First-principles data

compound & symmetry & system & functional & p-type Seebeck coefficient S (10¹⁹ cm⁻³, 300 K, CRTA) [μV/K] & hole conductivity effective mass at room temperature and a carrier concentration of 10¹⁹ cm⁻³ [m_e] & complexity factor at room temperature under 10¹⁹ cm⁻³ hole doping & p-type power factor maximised over carrier concentration at room temperature for a 10 fs scattering time [μW/(cm K²)] & doping-optimized p-type power factor along the most favorable axis at room temperature for a 10 fs scattering time [μW/(cm K²)] & thermoelectric power factor (PF) anisotropy ratio, best/worst axis, with hole doping optimised for the best axis (T = 300 K) \\
\hline
Cs4CdGa12Sb6P4 & I-43m & temperature: 300, bands: hse06, doping: 19 & Boltzmann transport at a constant relaxation time (r2SCAN's bands fitted to HSE06's, with spin-orbit coupling) & 355 & 0.85 & 2.5 & 10.1 & 10.1 & 1.0 \\